Simulation summary

We ran PBEsol+DMFT on MnTiSb (P4/nmm, no. 129) and found that its electronic specific heat coefficient is 5.286 mJ/(mol K²).
When the (110) AlMn<sub>2</sub>Mo surface (P4/mmm, no. 123) (6.2 Å thick film) is calculated with PBEsol+DMFT, the electronic specific heat coefficient is 47.80 mJ/(mol K²).
We ran PBEsol+DMFT on a (10-10) thin film of PdRhAs (slab thickness of about 11 Å, indexed in the ordered cell, Pd atoms nearest the surface replaced with Ni) and found that its electronic specific heat coefficient is 2.745 mJ/(mol K²).
When Co2HfV (P4/mmm) is calculated with PBEsol+DMFT, the electronic specific heat coefficient is 46.40 mJ/(mol K²).
We ran PBEsol+DMFT on Cu<sub>2</sub>Co<sub>5</sub>Ru (P-6m2, no. 187) and found that its electronic specific heat coefficient is 83.12 mJ/(mol K²).
We ran PBEsol+DMFT on C15 Cr<sub>2</sub>Nb (Fd-3m, no. 227) and found that its electronic specific heat coefficient is 11.247 mJ/(mol K²).
We ran PBEsol+DMFT on AuNi<sub>2</sub>CuN (P4/mmm, no. 123) and found that its electronic specific heat coefficient is 11.900 mJ/(mol K²).
We ran PBEsol+DMFT on SnZrTiHf (P4mm, no. 99) (keeping the HfTiNbSn lattice) and found that its electronic specific heat coefficient is 12.636 mJ/(mol K²).
When CuMnCr<sub>10</sub> (C2/m, no. 12) is calculated with PBEsol+DMFT, the electronic specific heat coefficient is 59.74 mJ/(mol K²).
When Au<sub>2</sub>Ni (C2/m, no. 12) (at p = 16 GPa) is calculated with PBEsol+DMFT, the electronic specific heat coefficient is 8.175 mJ/(mol K²).
We ran PBEsol+DMFT on TiCu3 (Pm-3m) and found that its electronic specific heat coefficient is 25.056 mJ/(mol K²).
We ran PBEsol+DMFT on NiPdTaTe<sub>3</sub> (P2<sub>1</sub>/m, no. 11) and found that its electronic specific heat coefficient is 6.450 mJ/(mol K²).
When Mo<sub>2</sub>W<sub>3</sub>Ta<sub>2</sub> (R-3m, no. 166) is calculated with PBEsol+DMFT, the electronic specific heat coefficient is 6.769 mJ/(mol K²).
When the (110) surface of MgSc3Fe2 (P4/mmm) (4.4 Å film) is calculated with PBEsol+DMFT, the electronic specific heat coefficient is 20.766 mJ/(mol K²).
We ran PBEsol+DMFT on CoAl2 (Fddd) and found that its electronic specific heat coefficient is 5.109 mJ/(mol K²).
When CuMnAl<sub>4</sub> (P4/mmm, no. 123) is calculated with PBEsol+DMFT, the electronic specific heat coefficient is 4.278 mJ/(mol K²).
We ran PBEsol+DMFT on GaNi<sub>2</sub>Co (P4/mmm, no. 123) and found that its electronic specific heat coefficient is 76.56 mJ/(mol K²).
When Zn<sub>6</sub>NbTa (P4/mmm, no. 123) is calculated with PBEsol+DMFT, the electronic specific heat coefficient is 6.384 mJ/(mol K²).
We ran PBEsol+DMFT on Cd<sub>2</sub>Fe<sub>3</sub>B<sub>2</sub> (Cmmm, no. 65) (keeping the Fe<sub>3</sub>Al<sub>2</sub>B<sub>2</sub> lattice) and found that its electronic specific heat coefficient is 46.256 mJ/(mol K²).
When the (101) surface of NdCo2As2 (I4/mmm) (3.7 Å film) is calculated with PBEsol+DMFT, the electronic specific heat coefficient is 26.745 mJ/(mol K²).
When AuV (P4/mmm, no. 123) (-1.5% axial strain in the [001] direction) is calculated with PBEsol+DMFT, the electronic specific heat coefficient is 14.770 mJ/(mol K²).
When Sc3Rh2 (P-3m1) is calculated with PBEsol+DMFT, the electronic specific heat coefficient is 8.430 mJ/(mol K²).
We ran PBEsol+DMFT on the (100) NiHfSi<sub>2</sub> surface (P4/nmm, no. 129) (7.3 Å thick film) and found that its electronic specific heat coefficient is 6.536 mJ/(mol K²).
We ran PBEsol+DMFT on Ni<sub>4</sub>Ta<sub>3</sub> (I4/mmm, no. 139) (+1% axial strain in the [100] direction) and found that its electronic specific heat coefficient is 9.520 mJ/(mol K²).
When Co<sub>3</sub>MoNb<sub>2</sub>Ti<sub>2</sub> (P4mm, no. 99) (SL with (m, n) = (2, 2)) is calculated with PBEsol+DMFT, the electronic specific heat coefficient is 37.288 mJ/(mol K²).
When Cr<sub>3</sub>Ta<sub>4</sub> (P6/mmm, no. 191) (+1.2% axial strain in the [0001] direction) is calculated with PBEsol+DMFT, the electronic specific heat coefficient is 14.560 mJ/(mol K²).
When NbAl2 (P6422) is calculated with PBEsol+DMFT, the electronic specific heat coefficient is 5.280 mJ/(mol K²).
We ran PBEsol+DMFT on SnNi<sub>8</sub> (I4/mmm, no. 139) (biaxially strained by -1.5% in the (001) plane) and found that its electronic specific heat coefficient is 80.748 mJ/(mol K²).
We ran PBEsol+DMFT on NiCoLaAs<sub>2</sub> (I-4m2, no. 119) (-2% axial strain in the [001] direction) and found that its electronic specific heat coefficient is 15.015 mJ/(mol K²).
We ran PBEsol+DMFT on VRuHfN<sub>3</sub> (Imm2, no. 44) (keeping the HfTiVN<sub>3</sub> lattice) and found that its electronic specific heat coefficient is 42.570 mJ/(mol K²).
We ran PBEsol+DMFT on NbAl (P-6m2) and found that its electronic specific heat coefficient is 3.162 mJ/(mol K²).
When AlHfTi<sub>6</sub> (P-6m2, no. 187) (biaxially strained by +0.5% in the (0001) plane) is calculated with PBEsol+DMFT, the electronic specific heat coefficient is 21.848 mJ/(mol K²).